Calculations on Bi5MnNd3 [P63/mcm] with r2SCAN+rVV10 yield a resistivity × MFP, worst axis of 52.0 ×10⁻¹⁶ Ω m² and a spin polarisation of the current of -28 %.
With DFT (r2SCAN), we obtain for SnGa4In5 [Cm] a resistivity × MFP, worst axis of 12.7 ×10⁻¹⁶ Ω m².
With DFT (r2SCAN), we obtain for Al4Au2Sr3 [C2/m] a resistivity × MFP, worst axis of 25.8 ×10⁻¹⁶ Ω m².
Calculations on Gd2YMg3Rh2Pd [Amm2] with DFT (r2SCAN) yield a resistivity × MFP, worst axis of 28.9 ×10⁻¹⁶ Ω m².
Calculations on Y6SiS4 [Cmcm] with DFT (r2SCAN) yield a resistivity × MFP, worst axis of 29.1 ×10⁻¹⁶ Ω m² and a spin polarisation of the current of -5 %.
With DFT (r2SCAN), we obtain for Zn3RuSc2 [P63/mmc] a resistivity × MFP, worst axis of 14.2 ×10⁻¹⁶ Ω m².
With DFT (r2SCAN), we obtain for Al5Mn3 [I4/mmm] a resistivity × MFP, worst axis of 21.0 ×10⁻¹⁶ Ω m² and a spin polarisation of the current of -26 %.
With DFT (r2SCAN), we obtain for In4LaSr [Imm2] a resistivity × MFP, worst axis of 35.2 ×10⁻¹⁶ Ω m².
Calculations on Fe9ZrSc2 [R-3m] with DFT (r2SCAN) yield a resistivity × MFP, worst axis of 23.9 ×10⁻¹⁶ Ω m² and a spin polarisation of the current of 34 %.
With DFT (r2SCAN), we obtain for Fe3MoTi4 [P4/mmm] a resistivity × MFP, worst axis of 31.3 ×10⁻¹⁶ Ω m².
Calculations on PdY4S2 [Cmcm] with DFT (r2SCAN) yield a resistivity × MFP, worst axis of 61.2 ×10⁻¹⁶ Ω m² and a spin polarisation of the current of -16 %.
With DFT (r2SCAN), we obtain for Ti3V3Ir2 [Pmm2] a resistivity × MFP, worst axis of 20.0 ×10⁻¹⁶ Ω m².